According to PBEsol, tetragonal H$_{2}$SbSr$_{2}$ (space group I4/mmm) has a net moment per formula unit of 0.00 μB. At the r²SCAN level, orthorhombic N$_{12}$Ni$_{11}$PbZr$_{36}$ (space group Pmm2) shows a net moment per formula unit of 0.00 μB. At the r²SCAN level, orthorhombic NbW$_{3}$ (space group Immm) shows a net moment per formula unit of 0.00 μB. At the r2SCAN+rVV10 level, orthorhombic Br$_{2}$Cl$_{2}$CuK$_{2}$ (space group Cmmm) shows a net moment per formula unit of 0.00 μB.